Simulation summary

* tetragonal FeCr₂O₄: r2SCAN+U unit cell volume 296.2 Å³, number of atoms in the cell 28, volume per atom 10.58 Å³
* potassium copper manganese oxide KCuMn₂O₆ (C2/m, No. 12): r2SCAN+U unit cell volume 274.4 Å³, number of formula units Z 2
* Y₃SI₇ (P3m1, No. 156): r2SCAN+rVV10 unit cell volume 431.6 Å³, number of formula units Z 1
* LaMnSiH (P4/nmm): r²SCAN unit cell volume 138.2 Å³, number of formula units Z 2
* Y7As3Se6 (P-31m): r2SCANh unit cell volume 437.6 Å³, number of atoms in the cell 16, volume per atom 27.35 Å³
* yttrium indium phosphide Y₃InP₄ (Pm3̄m, No. 221): PET-MAD-S 1.6 (machine-learned potential) unit cell volume (Z = 1) 181.8 Å³
* intermetallic PrMgPb (I4/mmm, No. 139): r²SCAN unit cell volume (12 atoms) 343.6 Å³
* Ba2BiSbF2 (P-4m2): r2SCAN+rVV10 unit cell volume (6 atoms) 175.5 Å³
* Sn₄Si₉C (Cm, No. 8): HISS+SOC unit cell volume 596.7 Å³, number of formula units Z 2
* gadolinium gold telluride GdAuTe₂ (P4̄2₁m, No. 113): r2SCAN+rVV10 unit cell volume 229.9 Å³, number of atoms in the cell 8
* intermetallic MgRhCu₂ (I4/mmm, No. 139): HSE unit cell volume 109.2 Å³, number of formula units Z 2
* AgAu5In4Sb4 (P-1): SevenNet-l3i5 (machine-learned potential) unit cell volume (14 atoms) 348.8 Å³